Calculations on TlBaTaSe4 (P21/m, monoclinic) with DFT (PBE) yield a magnetic moment per formula unit of 0.00 μB. Calculations on GdNbO4 (I41/amd, tetragonal) with DFT (PBEsol) (remark: other calculations of this phase find no net moment) yield a magnetic moment per formula unit of 7.00 μB. Calculations on NiMnPo2O6 (R3, rhombohedral) with r2SCAN+U yield a magnetic moment per formula unit of 3.0 μB. With r2SCAN meta-GGA, we obtain for Fe8C (I4/mmm, tetragonal) a magnetic moment per formula unit of 20.12 μB. Calculations on inverse spinel CuCo2O4 (Imma, orthorhombic) with PBE+U (remark: other calculations of this phase find no net moment) yield a magnetic moment per formula unit of 1.20 μB. Calculations on Ba2LaF7 (Immm, orthorhombic) with PBE0 yield a magnetic moment per formula unit of 0.00 μB. Calculations on CoAg2Cu3 (P-3m1, trigonal) with HSE12s (remark: doubtful: the cells may be in different spin or electronic states, so their differences needn't come from the stated change; another spin order may be lower) yield a magnetic moment per formula unit of 1.93 μB. With DFT (PBEsol), we obtain for K4CuCrS4 (I222, orthorhombic) (remark: another spin order may be lower) a magnetic moment per formula unit of 3.0 μB. With DFT (PBE), we obtain for Co3Pd (P-3m1) (remark: another spin order may be lower) a magnetic moment per formula unit of 5.34 μB. With r2SCAN0, we obtain for cubic CaZrO3 a magnetic moment per formula unit of 0.00 μB. Calculations on Na2Mg3F8 (R-3m) with r2SCAN meta-GGA yield a magnetic moment per formula unit of 0.00 μB. Calculations on Ag16Zn8Si8Se31S (P1, triclinic) with r2SCANh yield a magnetic moment per formula unit of 0.00 μB.